DFT results

1. CaSrTi2O6 (space group Amm2): rigid-ion Morse (force field) (remark: doubtful) volume of the conventional unit cell 234.7 Å³, number of formula units Z 2
2. LiCuMgCrO4 (space group P2/m): r2SCAN+U volume of the conventional unit cell (Z = 3) 219.1 Å³
3. β-Si3N4 (space group P63/m): DFT (LDA) volume of the conventional unit cell (Z = 2) 144.6 Å³
4. BaI2 (space group P-62m): DFT-PBE volume of the conventional unit cell 387.4 Å³, number of atoms in the cell 9, volume per atom 43.05 Å³
5. ZnCdGe2O6 (space group R3): DFT (LDA) volume of the conventional unit cell (hexagonal axes) 312.6 Å³, number of formula units Z 3
6. InGa4ScN6 (space group Pmm2): DFT-HSE06 volume of the conventional unit cell (Z = 1) 149.9 Å³, volume per atom 12.49 Å³
7. PdAuAgIn (space group I-4m2): MACE-MPA-0 (machine-learned potential) volume of the conventional unit cell 143.4 Å³, number of atoms in the cell 8
8. Hf5Co4Zn (space group P4/mmm): DFT-r2SCAN volume of the conventional unit cell 162.9 Å³, number of atoms in the cell 10